DFT results

formula & symmetry & system & functional & remark & result \\
\hline
W in place of Ni at the interface of NiGe(101) on Ge(111) & - & 1.79×10¹⁴ per cm² & HSE06 & an idealized interface; the same calculation in r2SCAN failed its lab check & segregation energy (from the interior of NiGe) -0.56 eV \\
HfRh$_6$As$_4$ & P$\bar{6}$m2 & - & r2SCAN & - & formation energy -0.60 eV per atom \\
Ba$_2$Sr$_2$P$_2$O & I4/mmm & +2% biaxial strain in the (001) plane, other dimensions held & HSE06 & - & mean distance to the nearest neighbour 2.835 Å; shortest distance from Sr to its first shell of neighbours 2.481 Å; longest distance from Sr to its first shell of neighbours 2.481 Å \\
LaMg$_2$Sn & P4/mmm & - & r2SCAN & - & field gradient Vzz (La) 4.71 ×10²¹ V/m²; field gradient's asymmetry (La) 0.00; quadrupole coupling size (La) 23.4 MHz; highest NQR line (La) 5.02 MHz; field gradient Vzz (Mg) -0.86 ×10²¹ V/m²; field gradient's asymmetry (Mg) 0.61 \\